Simulation summary

AlB2-type MgB₂ by MACE-MPA-0 (machine-learned potential) → cell volume (3 atoms) 28.38 Å³
Ni5PtAl2 in I4/mmm by DFT (r2SCAN) → cell volume 187.4 Å³, number of formula units Z 2